Calculated properties

hafnium mercury sulfide (Hf2HgS) [No. 166]
functional: r2SCAN
bulk elastic modulus: 128 GPa

Sr2NH [R-3m], +2.4% uniaxial strain along [11-20]
functional: PBEsol
bulk elastic modulus: 42 GPa